{"compound": "cubic sodium tetrathioantimonate", "space_group": "I-43m, cubic", "method": "DFT-r2SCAN", "unit cell volume [Å³]": 368.7, "number of formula units Z": 2}
{"compound": "Pb8SSe3Te4", "space_group": "C2/m", "method": "PET-MAD-S 1.6 (machine-learned potential)", "unit cell volume [Å³]": 1023, "number of formula units Z": 2, "volume per atom [Å³]": 31.97}
{"compound": "Cs2CeI6", "space_group": "P-3m1", "method": "DFT-PBEsol", "unit-cell volume [Å³]": 402.0, "number of atoms in the cell": 9, "volume per atom [Å³]": 44.67}
{"compound": "Pb5S2Se3", "space_group": "R-3m", "method": "DFT-PBEsol", "cell volume V (hexagonal axes) [Å³]": 818.5, "number of atoms in the cell": 30}
{"compound": "cubic lanthanum silver oxide (LaAgO3)", "space_group": "Pm-3m, cubic", "method": "rSCAN", "cell volume V (Z = 1) [Å³]": 66.67, "volume per atom [Å³]": 13.33}
{"compound": "triclinic aluminum tin molybdenum oxide (Al15Sn8MoO32)", "space_group": "P1, triclinic", "method": "DFT-r2SCAN", "unit cell volume [Å³]": 801.9, "number of atoms in the cell": 56}
{"compound": "monoclinic WBa2PN5", "space_group": "P21/m, monoclinic", "method": "DFT-r2SCAN", "unit cell volume [Å³]": 339.8, "number of formula units Z": 2}
{"compound": "rock-salt HfN", "space_group": "Fm-3m", "method": "DFT-PBE", "unit cell volume [Å³]": 93.24, "number of formula units Z": 4}